With HSE12s, we obtain for orthorhombic zinc yttrium nitride ZnY₃N (Pmmm) a lowest optical phonon frequency at Γ (imaginary shown as negative) of 69.49 cm^-1.
Calculations on tetragonal BaCa₄Cd intermetallic (P4/mmm) (-1.5% biaxial strain parallel to (001)) with r2SCAN meta-GGA yield a lowest optical phonon frequency at Γ (imaginary shown as negative) of 34.87 cm^-1.
With r2SCAN meta-GGA, we obtain for cubic Fe₃S₄ (triiron tetrasulfide) (Fd3̄m) (under 5 GPa) (remark: doubtful: the run may have ended in a false, metastable or unconverged electronic or spin state) a lowest optical phonon frequency at Γ (imaginary shown as negative) of -352.3 cm^-1.
Calculations on tetragonal In₇As₅Sb₂ (I4̄m2) with PET-OMat-S (machine-learned potential) yield a lowest optical phonon frequency at Γ (imaginary shown as negative) of 29.68 cm^-1, an average κL at 300 K of 8.085 W m⁻¹ K⁻¹, a κL perpendicular to c at 300 K of 9.191 W m⁻¹ K⁻¹ and an isotopically pure lattice thermal conductivity κ_pure at 300 K, averaged over x, y and z of 8.099 W m⁻¹ K⁻¹.